Calculated properties

HSE06+D3 run on Ge₂SbSe₂ (R3m, rhombohedral) finished: theoretical least direct gap = 0.81 eV, density = 5.70 g/cm³, energy above competing phases = 54 meV/atom
r2SCAN+rVV10 run on SrCr4Se8 (R-3m) (remark: metallic, and in good metals electrons carry most of the heat) finished: bulk over shear modulus = 2.02, longitudinal sound speed = 3.68 km/s, transverse sound speed = 2.01 km/s, mean sound speed = 2.24 km/s, Debye temperature = 229 K, minimum lattice thermal conductivity = 0.51 W/(m K)
r2SCAN+rVV10 run on rhombohedral RbHoS₂(101̄4)/monoclinic Ta₂O₅(100) junction finished: work of separation = 0.69 J/m², shortest distance across = 2.35 Å, interface dipole = -1.01 eV
r2SCAN run on RhGe contact on InAs(110) finished: interface energy = 0.66 J/m²
r2SCAN+SOC run on LaFe₂In intermetallic (Pmma, orthorhombic) finished: spin magnetisation = 0.62 T
r2SCAN run on La₂Pd₄Ge₃P (P4̄m2, tetragonal) finished: plasma frequency = 4.06 eV, rms Fermi velocity = 4.38 ×10⁵ m/s, resistivity times mean free path = 14.2 ×10⁻¹⁶ Ω m², lowest plasma frequency = 2.66 eV, highest plasma frequency = 4.60 eV, resistivity times mean free path along best axis = 11.2 ×10⁻¹⁶ Ω m²
r2SCAN run on SrPd4Ga8 (I4/mmm) finished: plasma frequency = 4.56 eV, rms Fermi velocity = 6.49 ×10⁵ m/s, resistivity times mean free path = 16.7 ×10⁻¹⁶ Ω m², lowest plasma frequency = 3.67 eV, highest plasma frequency = 4.95 eV, resistivity times mean free path along best axis = 14.5 ×10⁻¹⁶ Ω m²
r2SCAN run on Ca₂Ir₃AgSn₄ intermetallic (P4̄m2, tetragonal) finished: absorption of a small sphere in water (400 to 700 nm) = 29 μm²/μm³, absorption of a small sphere in water (700 to 1350 nm) = 4.8 μm²/μm³
r2SCAN run on Mg₆PdPt₂ intermetallic (P3̄m1, trigonal) finished: permittivity at 633 nm (ε1) = -8.3, permittivity at 633 nm (ε2) = 8.8
r2SCAN run on MgCuAu₄ intermetallic (C2/m, monoclinic) (remark: metallic, and in good metals electrons carry most of the heat) finished: bulk over shear modulus = 5.27, longitudinal sound speed = 3.31 km/s, transverse sound speed = 1.29 km/s, mean sound speed = 1.46 km/s, Debye temperature = 171 K, minimum lattice thermal conductivity = 0.51 W/(m K)
r2SCAN+rVV10 run on orthorhombic LaGaO₃ finished: largest acousto-optic figure of merit for longitudinal sound = 0.59 10⁻¹⁵ s³/kg, largest Brillouin figure n⁷p²/ρv = 14.5 10⁻⁹ m² s/kg, change of the mean refractive index with pressure = -0.41 10⁻³ per GPa, largest stress-optic coefficient = 4.69 per TPa
PBEsol run on zinc gallium telluride (ZnGa₂Te₄) (P4̄2m, tetragonal) finished: volume = 29.4 Å³/atom
PET-OMAD-S (machine-learned potential) run on AlYZn₂ intermetallic (Fm3̄m, cubic) finished: formation energy = -0.33 eV/atom
r2SCAN+rVV10 shifted to the HSE06 gap run on thallium europium chloride (TlEuCl₃) (Cmcm, orthorhombic) finished: theoretical onset above band gap = 0.11 eV, onset of direct absorption at 10 per μm = 3.29 eV, direct absorption at 589 nm = 0.00 per μm, efficiency of an ideal solar cell 0.5 μm thick by direct absorption = 10.0 %
r2SCAN+rVV10 run on DyPaPo₄ (Imm2, orthorhombic) finished: formation energy = -0.94 eV/atom
r2SCAN run on calcium cobalt phosphide (Ca₃Co₄P₄) (I4̄3m, cubic) finished: magnetisation = 0.14 T, spin polarisation at Fermi level = 86 %
r2SCAN run on Y2Hf2Sn2N (I4/mmm) finished: field gradient Vzz (Sn) = -2.56 ×10²¹ V/m², field gradient's asymmetry (Sn) = 0.00, field gradient Vzz (N) = 3.29 ×10²¹ V/m², field gradient's asymmetry (N) = 0.00, quadrupole coupling size (N) = 1.62 MHz, highest NQR line (N) = 1.22 MHz
HSE06 run on cesium gold iodide (Cs₃AuI₂) (I4/mmm, tetragonal) finished: lowest optical phonon at the zone centre (negative if imaginary) = 16.80 cm⁻¹
r2SCAN+rVV10 shifted to the HSE06 gap run on rubidium vanadium sulfide (Rb₂VS₃) (C2/m, monoclinic) finished: theoretical onset above band gap = 0.15 eV, onset of direct absorption at 10 per μm = 3.51 eV, direct absorption at 589 nm = 0.00 per μm, efficiency of an ideal solar cell 0.5 μm thick by direct absorption = 13.0 %
r2SCAN run on Zr2VPdN (P4/mmm) finished: quadrupole coupling size (V) = 14.0 MHz, highest NQR line (V) = 3.00 MHz, field gradient Vzz (N) = -0.89 ×10²¹ V/m², field gradient's asymmetry (N) = 0.00, quadrupole coupling size (N) = 0.442 MHz, highest NQR line (N) = 0.331 MHz
rVV10 run on PdSiSO₂ (Pmma, orthorhombic), under 4 GPa pressure finished: lowest optical phonon at the zone centre (negative if imaginary) = 114.8 cm⁻¹
r2SCAN with HSE06's shift run on amorphous Sb50P11Se39 (remark: a learned potential made the glass) finished: refractive index at 1550 nm = 4.539
r2SCAN run on Na₂Er₂O(BO₃)₂ (P2₁/c, monoclinic) (remark: 4f levels left out) finished: energy above hull = 0.0 meV/atom, density = 5.89 g/cm³
r2SCAN run on Ti₅CoGa₄ intermetallic (P4/mmm, tetragonal) finished: shear modulus = 69.9 GPa, Young's modulus = 178 GPa, Poisson ratio = 0.27, density = 6.38 g/cm³, hydrostatic bulk modulus = 129 GPa, universal anisotropy index = 0.48
r2SCAN+rVV10 run on MgPTe₃ (R3̄, rhombohedral) finished: energy above hull = 47 meV/atom, cohesive energy = 2.96 eV/atom, density = 4.85 g/cm³, formation energy with spin-orbit coupling = -0.378 eV/atom
r2SCAN+rVV10 run on C₄H₉CdCl₃N₂O (P2₁/c, monoclinic) finished: elastic constant (C46) = 1.6 GPa
r2SCAN with HSE06's shift run on amorphous Ge36S36Te28 (remark: a learned potential made the glass) finished: refractive index at 1550 nm = 2.954
HSE06 run on CuAu-ordered InGaP2 (P-4m2), interstitial Ga (remark: further charges may be stable) finished: zero phonon line (electron capture at charge +2) = 1.14 eV, relaxation energy (electron capture at charge +2) = 0.18 eV, emission peak if radiative (electron capture at charge +2) = 0.96 eV, emission width at 300 K (electron capture at charge +2) = 0.23 eV
r2SCAN run on lanthanum titanium iridium silicide (La₂TiIr₄Si₃) (P4̄m2, tetragonal) finished: states at Fermi level with spin-orbit coupling = 0.46 per eV per atom, cohesive energy with spin-orbit coupling = 6.27 eV/atom
r2SCAN run on Ba3Ir2O9 (P63/mmc) (remark: the magnetic order is undecided) finished: largest atomic moment = 0.95 μB, magnetisation = 0.00 T
SevenNet-l3i5 (machine-learned potential) run on potassium tantalum niobium oxide (K₂TaNbO₆) (Fm3̄m, cubic) finished: shear modulus (Hill average) = 107.8 GPa, Young's modulus (Hill average) = 269.4 GPa, energy of mixing from KTaO3 and KNbO3 in the Pm-3m structure = 0.366 meV/atom, Poisson's ratio (Hill average) = 0.250, longitudinal speed of sound in a polycrystal = 7.577 km/s, transverse speed of sound in a polycrystal = 4.377 km/s
r2SCAN run on MgHg2SSe2 (Cmc21), (010) surface, 10.9 Å film finished: theoretical smallest direct gap = 1.370 eV